DFT results

| formula | space group | method | result |
|---|---|---|---|
| BiSb3Te3 | R-3m | r2SCAN+rVV10 | free path beyond which half of the heat is carried at 300 K by the Boltzmann equation in r2SCAN 12.5 nm; share of the heat-carrying phonons' scattering that is by four-phonon collisions at 300 K by the Boltzmann equation in r2SCAN 11.2 %; rise in the lattice thermal conductivity in r2SCAN with dispersion forces at 300 K with one isotope of each element 0.6 % |
| chalcopyrite cadmium tin arsenide | - | r2SCAN+rVV10 | free path beyond which half of the heat is carried at 300 K by the Boltzmann equation in r2SCAN 223.2 nm; share of the heat-carrying phonons' scattering that is by four-phonon collisions at 300 K by the Boltzmann equation in r2SCAN 22.5 % |